DFT results

1. Ba3As2P4O16 (space group C2/c): r2SCAN electron effective mass mn* (density of states) 8.6 m₀, conduction-band effective DOS at 300 K 6.3e+20 per cm³, ΔE to next CB 0.04 eV, mh* 15 m₀, m*_DOS,h 16 m₀, NV (300 K) 1.5e+21 per cm³
2. SrWON2 (space group Pca2_1): r2SCAN electron effective mass mn* (density of states) 1.4 m₀, conduction-band effective DOS at 300 K 4e+19 per cm³, ΔE to next CB 0.00 eV, mh* 1.6 m₀, m*_DOS,h 6.1 m₀, NV (300 K) 3.8e+20 per cm³
3. layered lithium trititanate: r2SCAN electron effective mass mn* (density of states) 5.2 m₀, conduction-band effective DOS at 300 K 3e+20 per cm³, ΔE to next CB 0.01 eV, mh* 7.3 m₀, m*_DOS,h 11 m₀, NV (300 K) 9e+20 per cm³
4. Sn(PO4)F (space group Pnma): r2SCAN electron effective mass mn* (density of states) 0.49 m₀, conduction-band effective DOS at 300 K 8.6e+18 per cm³, ΔE to next CB 1.27 eV, mh* 4.8 m₀, m*_DOS,h 9.5 m₀, NV (300 K) 7.4e+20 per cm³
5. SrAl4Se7 (space group Pmn2_1): r2SCAN+rVV10 electron effective mass mn* (density of states) 0.68 m₀, conduction-band effective DOS at 300 K 1.4e+19 per cm³, ΔE to next CB 0.12 eV, mh* 2.8 m₀, m*_DOS,h 6.1 m₀, NV (300 K) 3.7e+20 per cm³
6. RbAgSeO4 (space group P63): r2SCAN electron effective mass mn* (density of states) 0.48 m₀, conduction-band effective DOS at 300 K 8.4e+18 per cm³, ΔE to next CB 1.14 eV, mh* 4.0 m₀, m*_DOS,h 14 m₀, NV (300 K) 1.3e+21 per cm³
7. C6H7N3OS (space group P-1): r2SCAN+rVV10 electron effective mass mn* (density of states) 10 m₀, conduction-band effective DOS at 300 K 7.9e+20 per cm³, ΔE to next CB 0.00 eV, mh* 2.6 m₀, m*_DOS,h 4.9 m₀, NV (300 K) 2.8e+20 per cm³
8. TmRuF7 (space group P2_1/m): r2SCAN electron effective mass mn* (density of states) 22 m₀, conduction-band effective DOS at 300 K 2.5e+21 per cm³, gap to the next-higher conduction band in the same spin channel 0.00 eV, mh* 6.8 m₀, m*_DOS,h 8.1 m₀, NV (300 K) 5.8e+20 per cm³
9. ZnGa2Te2S2 (space group C2): r2SCAN+rVV10 electron effective mass mn* (density of states) 0.26 m₀, conduction-band effective DOS at 300 K 3.3e+18 per cm³, ΔE to next CB 1.13 eV, mh* 0.38 m₀, m*_DOS,h 1.3 m₀, NV (300 K) 3.9e+19 per cm³
10. SrCo2F6 (space group P-31m): r2SCAN+U electron effective mass mn* (density of states) 26 m₀, conduction-band effective DOS at 300 K 3.4e+21 per cm³, gap to the next-higher conduction band in the same spin channel 0.00 eV, energy of the opposite-spin conduction band minimum above the CBM 0.37 eV, mh* 20 m₀, m*_DOS,h 15 m₀
11. NaMg2V3O10 (space group P-1): r2SCAN electron effective mass mn* (density of states) 19 m₀, conduction-band effective DOS at 300 K 2.1e+21 per cm³, ΔE to next CB 0.00 eV, mh* 9.4 m₀, m*_DOS,h 9.1 m₀, NV (300 K) 6.9e+20 per cm³
12. RbRhF4 (space group I4/mcm): r2SCAN electron effective mass mn* (density of states) 6.4 m₀, conduction-band effective DOS at 300 K 4e+20 per cm³, ΔE to next CB 0.81 eV, mh* 4.6 m₀, m*_DOS,h 19 m₀, NV (300 K) 2e+21 per cm³
13. K2FeP2S6 (space group P2_1/c): r2SCAN electron effective mass mn* (density of states) 12 m₀, conduction-band effective DOS at 300 K 1e+21 per cm³, gap to the next-higher conduction band in the same spin channel 0.00 eV, m*_DOS,h 21 m₀, NV (300 K) 2.5e+21 per cm³, energy offset ΔE to the next same-spin valence band 0.00 eV
14. KReF5 (space group C2/c): r2SCAN electron effective mass mn* (density of states) 8.8 m₀, conduction-band effective DOS at 300 K 6.6e+20 per cm³, gap to the next-higher conduction band in the same spin channel 0.32 eV, mh* 48 m₀, m*_DOS,h 21 m₀, NV (300 K) 2.4e+21 per cm³
15. TlSnPS4 (space group Pna2_1): r2SCAN+rVV10 electron effective mass mn* (density of states) 0.77 m₀, conduction-band effective DOS at 300 K 1.7e+19 per cm³, ΔE to next CB 0.00 eV, mh* 1.5 m₀, m*_DOS,h 1.6 m₀, NV (300 K) 5.1e+19 per cm³
16. NaCu(CO3)2 (space group R-3): r2SCAN electron effective mass mn* (density of states) 15 m₀, conduction-band effective DOS at 300 K 1.5e+21 per cm³, gap to the next-higher conduction band in the same spin channel 0.00 eV, energy of the opposite-spin conduction band minimum above the CBM 4.66 eV, mh* 4.1 m₀, m*_DOS,h 11 m₀